[SevenNet-l3i5+D3(BJ) (machine-learned potential)] C18H14O2S2 (space group P-1): unit-cell volume = 352.7 Å³, number of formula units Z = 1, volume per atom = 9.799 Å³
[PBE] SnMg8Si2Ge (space group No. 139): volume of the conventional unit cell (24 atoms) = 545.8 Å³